Simulation summary

formula  space group  functional  result
chalcopyrite CdSiAs2  -  PET-MAD-S 1.6 (machine-learned potential)  conventional cell volume 383.6 Å³; number of formula units Z 4
rhombohedral Ge7Sn5  R3, no. 146  PET-OMat-S (machine-learned potential)  conventional cell volume (hexagonal axes, 36 atoms) 1043 Å³
SrPb2Te3  P-3m1  PET-OMat-S (machine-learned potential)  conventional cell volume 218.8 Å³; number of atoms in the cell 6
tetragonal Y2SO6  I-42m, no. 121  DFT-HSE06  conventional cell volume 226.6 Å³; number of atoms in the cell 18
monoclinic TbNbO4  C2/c, no. 15  MACE-MPA-0 (machine-learned potential)  conventional cell volume (24 atoms) 310.6 Å³; volume per atom 12.94 Å³
NaNbO3  R3m  DFT (LDA)  conventional cell volume (hexagonal axes, 15 atoms) 186.1 Å³
ZnTe  -  MS2  conventional cell volume (8 atoms) 222.7 Å³
TlLuSe2  R-3m  r²SCAN+rVV10  conventional cell volume (hexagonal axes) 664.6 Å³; number of atoms in the cell 24; volume per atom 27.69 Å³